First-principles data

Q: What does AM05 give for Bi2VSbO8 (I-4)?
A: The unit-cell volume is 320.9 Å³ and the number of formula units Z is 2.

Q: What does DFT-PBEsol give for PaSb2 (P4/nmm)?
A: The unit-cell volume (Z = 2) is 157.8 Å³.

Task: estimate the DFT (r2SCAN) result for Li6OTe2 (P-3m1).
Answer: unit-cell volume 148.7 Å³, number of atoms in the cell 9 and volume per atom 16.52 Å³

Q: What does PET-MAD-S 1.6 (machine-learned potential) give for spinel Ge3N4?
A: The unit-cell volume is 552.6 Å³ and the number of formula units Z is 8.

Task: estimate the DFT (r2SCAN) result for TaNbP2 (Pmm2).
Answer: unit-cell volume 63.58 Å³ and number of formula units Z 1

Task: estimate the MACE-MPA-0 (machine-learned potential) result for Hg4ZnS5 (R3m).
Answer: unit-cell volume (hexagonal axes, 30 atoms) 771.0 Å³

Task: estimate the DFT (r2SCAN) result for HfSb2 (Pnnm).
Answer: unit-cell volume (24 atoms) 583.2 Å³

Task: estimate the r2SCAN+U result for Mn3Fe2Sn(PO4)6 (P1).
Answer: unit-cell volume 437.4 Å³ and number of atoms in the cell 36

Task: estimate the DFT (r2SCAN) result for Pb6S2Te3Se (Cm).
Answer: unit-cell volume 747.8 Å³ and number of formula units Z 2

Task: estimate the DFT-PBEsol result for HfSiTe (P4/nmm).
Answer: unit-cell volume (6 atoms) 126.4 Å³

Q: What does optB88-vdW give for SnO2 (P4_2/nmc)?
A: The unit-cell volume (6 atoms) is 73.10 Å³.

Q: What does CHGNet 0.3.0 (machine-learned potential) give for CoAuCu2Sn4 (P3m1)?
A: The unit-cell volume is 157.7 Å³, the number of atoms in the cell is 8 and the volume per atom is 19.71 Å³.